Calculated properties

GaPt$_6$Ge (I-42m), (001) plane strained biaxially by +1.6% / DFT-HSE06 / density of states within about 0.2 eV of the Fermi level 0.389 states/eV per atom / energy relative to the unstrained cell 4.931 meV/atom / mean in-plane stress, positive in tension 3.349 GPa
Cu$_7$LaO$_{12}$ (Im-3), (100) slab, terminated by 2 O over 2 O and 4 Cu, from the bulk band edges / DFT-HSE06 / surface ionization energy 7.3 eV
Ti$_2$B$_2$C (R-3m), (01-18) slab / DFT-r2SCAN / surface energy 3.1 J/m2
P-4m2 HgCdTe2(100) [zincblende (110)] on Pbam PbZrO3(100) / r2SCAN+rVV10 with HSE06 band edges / valence offset (film less substrate) 0.779 eV / conduction offset (film less substrate) -2.32 eV
β-silicon nitride, pair made of a substitutional carbon impurity at the silicon site and a silicon vacancy / DFT-r2SCAN (remark: the host may rearrange around C_Si–v_Si(-1); the host may rearrange around C_Si–v_Si(-2); C_Si–v_Si can rearrange into a lower defect) / transition level above valence band (-1/-2) 1.70 eV
ZnNdPO (R-3m) / DFT-r2SCAN (remark: 4f levels left out) / energy above hull 0.0 meV/atom / density 5.99 g/cm³
PtScCa (Pnma) / DFT-r2SCAN / quadrupole coupling size (Sc) 5.42 MHz / highest NQR line (Sc) 1.16 MHz
β-white phosphorus / r2SCAN+rVV10 / shear modulus 5 GPa / Young's modulus 12 GPa; vs experimental value: P (white, I-43m): shear modulus = 1.77 GPa, Young's modulus = 4.61 GPa
FeTi$_4$ (I4/m), (100) slab, 10.6 Å slab / HISS / computed band gap 0.0 eV
LuCoScSbI2 (R3m) / DFT-HSE06 / computed least direct gap 1.53 eV / computed band gap with spin-orbit coupling 1.18 eV
Zn$_2$YLaAs$_2$O$_2$ (P4mm) / DFT-r2SCAN / bulk modulus 78 GPa
LaBa$_2$Se$_3$ (P-3m1) / r2SCAN+rVV10 / interband ε2 (3 eV) 0.70 / interband ε2 (5 eV) 6.1
Ba2CaScTi2O9 (P-3m1) / DFT-HSE06 / volume 13 Å³/atom
ScMg6Zn6 (Immm) / DFT-r2SCAN / formation energy -0.1 eV/atom
Ca2Zn4InGa3 (P-4m2) / DFT-r2SCAN / wavelength (dip in reflectance) 730 nm / reflectance (dip in reflectance) 48 %
Ca2Ge2Sb (P4/mbm) / r2SCAN+rVV10 / resistivity times mean free path along worst axis 34.6 ×10⁻¹⁶ Ω m²
VY$_3$O$_7$ (C222$_1$) / DFT-r2SCAN / electron density of states mass 2.3 m_e / effective density of conduction states at 300 K 8.8e+19 per cm³ / distance to the next conduction band 0.09 eV / hole mass 1.8 m_e / hole density of states mass 2.0 m_e / effective density of valence states at 300 K 7e+19 per cm³
InAg$_2$SbSe$_4$ (Cmme) / SevenNet-0 (machine-learned potential) / formation energy -0.2 eV/atom
non-crystalline (TiO$_2$)$_{0.571}$(Ta$_2$O$_5$)$_{0.149}$(Nb$_2$O$_5$)$_{0.042}$(TeO$_2$)$_{0.238}$ / r2SCAN+rVV10 (remark: a learned potential made the glass) / density 5.39 g/cm³
FeRh4ZnCd2 (P4/mmm) / DFT-HSE06 (remark: not the ground state) / density of states within about 0.2 eV of the Fermi level 0.344 states/eV per atom / spin polarisation near the Fermi level -44.05 % / largest spin moment on one atom 3.742 μB
Nb$_3$TiCa$_3$N$_8$ (R-3m) / DFT-r2SCAN / nearest neighbours (Ti–N) 2.09 Å / nearest neighbours (Nb–N) 2.12 Å / nearest neighbours (Ca–N) 2.40 Å
delafossite ScAgO$_2$ (R-3m), substitutional nitrogen impurity at the oxygen site / DFT-HSE06 / transition level above valence band (+1/0) 0.43 eV / transition level below conduction band (+1/0) 3.08 eV / transition level above valence band (0/-1) 1.14 eV / transition level below conduction band (0/-1) 2.37 eV
GeSi$_{13}$ (Cm), under uniaxial strain of +1.6% in the [010] direction, other dimensions fixed / HSE06@PBE / computed band gap 1.0 eV
MgY$_3$Ca$_3$Se$_8$ (R-3m) / r2SCAN+rVV10 / daylight through a 10 nm film 91 % / width of hyperbolic range 0.00 eV / mean interband ε2 from 800 to 2500 nm 0.23
Si$_4$GeSn$_3$ (Cmm2), (001) plane strained biaxially by +4.5%, remaining dimensions unchanged / TPSS / density of states within about 0.2 eV of the Fermi level 0.040 states/eV per atom
cubic Ba$_2$MgWO$_6$(111) on a rhombohedral Ba$_3$As$_2$O$_8$(0001) substrate / r2SCAN+rVV10 with HSE06 band edges / valence offset (film less substrate) 1.35 eV / conduction offset (film less substrate) -0.631 eV
MoRh3 on AlGaN2(0001) / DFT-r2SCAN / interface energy 1.38 J/m²
CrCu$_6$O$_8$ (Fm-3m) / r2SCAN+DMFT at 600 K / magnetic ions' share of the states at the poorer edge of the gap by DMFT, taken as 0 if there is no gap or a wide band sets it 52 %
C11H5AuCl2F5N (P-1) / r2SCAN+rVV10 / nearest neighbours (H–C) 1.08 Å / nearest neighbours (C–F) 1.33 Å / nearest neighbours (N–C) 1.34 Å / nearest neighbours (C–C) 1.38 Å / nearest neighbours (Au–C) 2.01 Å / nearest neighbours (Au–Cl) 2.29 Å
TiV2C3 (C2/m) / DFT-r2SCAN / volume 9 Å³/atom
AuAg$_6$Pt (P4/mmm) / DFT-r2SCAN / interband ε2 (0.5 eV) 155 / interband ε2 (0.75 eV) 35 / interband ε2 (1 eV) 14 / interband ε2 (1.25 eV) 10 / interband ε2 (1.5 eV) 8.0 / interband ε2 (2 eV) 7.3
La3LuSe6 (Pnnm) / revPBE+D3 / formation energy -2.0 eV/atom